Compound  Space group  Functional  K$_{0}$ [GPa]
ScHf2NiCu2Al3  Amm2  DFT-r2SCAN  133
monoclinic Ni$_{2}$VTe$_{3}$  No. 11  r2SCAN+rVV10  34
orthorhombic ordered Sr$_{0.5}$Ca$_{2.5}$Mg  No. 71  DFT-r2SCAN  19
orthorhombic YPtSn  No. 62  DFT-r2SCAN  119